Calculations on BaZrO3 (I4/mcm) with SevenNet-0+D3(BJ) (machine-learned potential) yield a volume of the unit cell of 302.8 Å³ and a number of formula units Z of 4. Calculations on Cu₃PAs (Pmm2) with PBEsol yield a unit-cell volume (5 atoms) of 78.82 Å³. Calculations on Hg₂Zn₃S₂Se₃ (R3m) with r2SCAN+rVV10 yield a unit cell volume (hexagonal axes) of 707.5 Å³ and a number of formula units Z of 3. Calculations on Ge₂IF₃ (C222₁) with r2SCAN+rVV10 yield a cell volume (Z = 4) of 484.8 Å³. With SevenNet-0 (machine-learned potential), we obtain for rock-salt SnP a cell volume of 174.8 Å³ and a number of formula units Z of 4. With PBEsol, we obtain for Na3TaSe4 (I-42m) a conventional cell volume (16 atoms) of 510.6 Å³ and a volume per atom of 31.91 Å³. Calculations on Mg₂MnRh₉ (P4/mmm) with r2SCAN yield a unit cell volume (Z = 1) of 168.6 Å³. With r2SCAN, we obtain for Al3Te2S (P-3m1) a unit cell volume of 133.2 Å³ and a number of atoms in the cell of 6. Calculations on Co₃Ge (Pm3̄m) with PBEsol yield a volume of the conventional unit cell (Z = 1) of 42.95 Å³ and a volume per atom of 10.74 Å³. Calculations on Sr4Cu2O4BrClI2 (Amm2) with PBEsol yield a volume of the unit cell of 580.4 Å³ and a number of formula units Z of 2. With rev-vdW-DF2, we obtain for Ge₂SbScSe₅ (P3m1) a conventional cell volume of 217.1 Å³ and a number of atoms in the cell of 9. Calculations on Sr₂C₂I (C2/c) with r2SCAN yield a unit cell volume of 520.2 Å³ and a number of atoms in the cell of 20. With revPBE, we obtain for BeAl6O10 (P21/c) a cell volume (136 atoms) of 1236 Å³ and a volume per atom of 9.090 Å³. Calculations on LiScS₂ (R3̄m) with PBEsol yield a cell volume V (hexagonal axes) of 207.0 Å³ and a number of atoms in the cell of 12. With r2SCAN, we obtain for Cs₃Ti₅O₁₁ (P2₁/m) a volume of the conventional unit cell (38 atoms) of 573.0 Å³. Calculations on Ra5YO6 (C2/m) with r2SCAN yield a unit cell volume (Z = 2) of 511.4 Å³.